Formula & Symmetry & Case & Method & Remark & Result \\
\hline
triclinic BaP8 & P-1, No. 2 & - & r2SCAN & - & Ba-projected mean phonon frequency 79 cm-1; P-projected mean phonon frequency 286 cm-1 \\
monoclinic Na3LaNd2Se6 & C2/m, No. 12 & - & r2SCAN+rVV10 & - & electron density-of-states effective mass 1.3 m_e; 300 K effective density of conduction-band states NC 3.6e+19 cm^-3; CB1–CB2 separation 0.38 eV; effective mass (holes) 1.2 m_e; density-of-states mass md* for holes 3.4 m_e; VB effective density of states at room temperature 1.5e+20 cm^-3 \\
FeVO4 & Imma & - & r2SCAN+U & - & average partial charge on iron by Bader partitioning 2.00 e; average partial charge on vanadium by Bader partitioning 2.33 e; average partial charge on oxygen by Bader partitioning -1.08 e \\
tetragonal AuAlTe2 & P4_2/m, No. 84 & Al on the Te site, at the allowed chemical potentials that minimize its formation energy & r2SCAN+rVV10 with HSE06 band edges & further charges may be stable; From another starting structure this defect rearranged the whole cell, so a lower form exists, its energies are upper limits, and its levels may be wrong & energy of formation for net charge +1 with the electron chemical potential at the VBM 0.91 eV; energy of formation for net charge 0 with the electron chemical potential at the VBM 2.24 eV; energy of formation for net charge -1 with the electron chemical potential at the VBM 3.22 eV; energy of formation for net charge -2 with the electron chemical potential at the VBM 5.34 eV; energy of formation for net charge -3 with the electron chemical potential at the VBM 7.52 eV \\
Pt2InGa & Pmmn & - & r2SCAN & - & size of the Ga NMR quadrupolar coupling CQ 17.5 MHz; highest pure quadrupole resonance frequency of gallium 8.76 MHz \\
orthorhombic Y5Si2Te2 & Cmce, No. 64 & - & r2SCAN+rVV10 & - & partial DOS of Y 4d states at EF per eV and Y atom 0.94; partial DOS of Si 3p states at EF per eV and Si atom 0.11; partial DOS of Te 5s states at EF per eV and Te atom 0.011; partial DOS of Te 5p states at EF per eV and Te atom 0.059 \\
tetragonal Nb2MnIn & P4/mmm, No. 123 & -1.5% equibiaxial strain in (001), other strain components zero & mTASK & - & DOS within ~0.2 eV of EF 0.592 states/eV per atom; average Fermi velocity 4.484 10⁵ m/s \\
Pr2Sn2O7 & Fd-3m & at 300 K & r2SCAN & - & cutoff frequency for 50% of the phonon heat transport 52 cm-1; cutoff frequency for 90% of the phonon heat transport 172 cm-1 \\
zinc-blende Si0.5Ge0.5 & - & As–vacancy defect pair (As_Si–V_Si), ordered alloy & HSE06 & As_Si–v_Si(0) can rearrange into a lower defect; As_Si–v_Si(-1) can rearrange into a lower defect & ε(0/−1) − Ev 0.49 eV; Ec − ε(0/−1) 0.60 eV \\
Cd2Hg4S3Se3 & Cm & - & HSE06 & - & calculated widest gap in the density of states around EF 0.568 eV; calculated gap between the highest occupied and lowest unoccupied levels 0.568 eV \\
hexagonal CaLa2Ga6(30-32) surface & P6/mmm, No. 191 & - & r2SCAN & - & work function φ 3.63 eV \\
hexagonal Mg3Ir3Cu2B & P-62m, No. 189 & - & r2SCAN & - & n(Ir 5d) per atom summed over filled states 8.3; centre of gravity of the occupied Ir 5d states with respect to the Fermi energy -2.59 eV; n(Cu 3d) per atom summed over filled states 9.8; centre of gravity of the occupied Cu 3d states with respect to the Fermi energy -2.92 eV; n(B 2p) per atom summed over filled states 2.6; centre of gravity of the occupied B 2p states with respect to the Fermi energy -4.81 eV \\
BaSrCu2Se2F2 & P4mm & electrons & HSE06+SOC & - & 600 K Seebeck coefficient when doped to 1e+18 carriers per cubic centimeter -456 μV/K; 600 K Seebeck coefficient when doped to 1e+19 carriers per cubic centimeter -267 μV/K; 600 K Seebeck coefficient when doped to 1e+20 carriers per cubic centimeter -134 μV/K \\
orthorhombic Sn3Si6C & Imm2, No. 44 & - & HSE06 & - & lowest optical-branch frequency at the BZ center (negative for an imaginary mode) 56.51 cm-1 \\
monoclinic La3Ag2Al4 & C2/m, No. 12 & - & r2SCAN & - & interband ε2 at 3 eV 10; interband ε2 at 5 eV 7.6 \\
tetragonal La2Mn2O3S2 & I4/mmm, No. 139 & - & HSE06 & - & calculated band-gap energy 2.54 eV \\